Simulation summary

orthorhombic Pd4AuSnAs2 (Immm, #71) by PBEsol -> mean distance from Pd to its 9 nearest neighbours 2.755 Å